First-principles data

monoclinic BaP$_{3}$ in C2/m | HSE06 + spin-orbit coupling | intrinsic carrier concentration at 600 K 1.4e+15 cm^-3 | intrinsic carrier concentration at 900 K 1.2e+17 cm^-3